Calculated properties

Mn5Co6Ge in P-3m1 / r2SCAN meta-GGA / total magnetic moment 21.0 μB per formula unit
rhombohedral FeAlBr6 in No. 146 / r2SCAN+rVV10 / net moment per formula unit 0.00 μB
tetragonal VPt4Ge3 in No. 139 / GGA-PBEsol (remark: another spin order may be lower) / net magnetic moment 1.36 μB per formula unit
cubic ThNiSn in No. 216 / r2SCAN meta-GGA / magnetic moment 0.00 μB per formula unit
monoclinic HfVO4 in No. 7 / r2SCAN meta-GGA (remark: another spin order may be lower) / magnetic moment per formula unit 1.00 μB
tetragonal MgRu4Si3 in No. 123 / r2SCAN meta-GGA / net magnetic moment per f.u. 0.00 μB
tetragonal LaZn2PN4 in No. 121 / r2SCAN meta-GGA / total magnetic moment per formula unit 0.00 μB
trigonal VSnS4 in No. 156 / DFT-LDA (remark: another spin order may be lower) / total magnetic moment 1.01 μB per formula unit
monoclinic KScSeS in No. 10 / r2SCAN+rVV10 / magnetic moment per formula unit 0.00 μB
triclinic Mo3O9·H2O in No. 1 / r2SCAN meta-GGA / total magnetic moment per formula unit 0.00 μB
perovskite KCoF3 in No. 221 / r2SCAN+D4 (remark: in its own antiferromagnetic order) / magnetic moment per formula unit 0.00 μB
monoclinic Nb2Se3 in No. 11 / r2SCAN meta-GGA / magnetic moment per formula unit 0.00 μB
tetragonal GdVO4 in No. 125 / TASK (remark: other calculations of this phase find no net moment) / total magnetic moment per formula unit 7.00 μB
tetragonal Sc4HfN4 in No. 87 / r2SCAN meta-GGA / total spin moment 0.00 μB/formula unit
NaTlV2O4(PO4)2 in P-1 / HSE06 hybrid DFT / net magnetic moment 0.00 μB/formula unit
orthorhombic Sc3SeS2 in No. 71 / r2SCAN meta-GGA / net magnetic moment 0.00 μB per formula unit
monoclinic Zr4HfCrN6 in No. 12 / WC (remark: another spin order may be lower) / magnetic moment per formula unit 1.51 μB
Pb3FeNb2O9 in P-3m1 / AM05 (remark: another spin order may be lower) / magnetic moment 4.00 μB/formula unit
N-Nb2O5 / rev-vdW-DF2 / magnetic moment 0.00 μB/formula unit
KSn2I4Br in I4/mcm / r2SCAN+rVV10 / net moment per formula unit 0.00 μB
cubic PtSe2 in No. 227 / HSE06 hybrid DFT / net moment 0.00 μB/formula unit
rhombohedral BiFeO3 in No. 160 / DFT-LDA (remark: other calculations of this phase find no net moment) / net magnetic moment 3.44 μB per formula unit
cubic Ca26GeS27 in No. 225 / r2SCAN meta-GGA / net moment 0.00 μB/formula unit
O3-NaRhO2 / r2SCAN meta-GGA / magnetic moment 0.00 μB/formula unit
monoclinic YMn3Ga9 in No. 12 / r2SCAN meta-GGA (remark: another spin order may be lower) / magnetic moment per formula unit 8.63 μB
NaMnTiO4 in Pnma / PBE+U / magnetic moment 0.00 μB per formula unit
α-NiS in No. 194 / PBE+U (remark: in its own antiferromagnetic order) / total magnetic moment 0.00 μB per formula unit
trigonal CoAl5 in No. 164 / GGA-PBEsol (remark: another spin order may be lower) / total spin moment per formula unit 0.54 μB
orthorhombic Ca3SiBr2 in No. 71 / r2SCAN meta-GGA / magnetic moment per formula unit 0.00 μB
SnTe2 in I4/mcm / r2SCAN+rVV10 / net magnetic moment per f.u. 0.00 μB
triclinic KMnSe2O8 in No. 2 / PBE+U (remark: other calculations of this phase find no net moment) / magnetic moment 4.00 μB/formula unit
tetragonal Y5AlSe4 in No. 87 / r2SCAN meta-GGA / net magnetic moment 0.00 μB/formula unit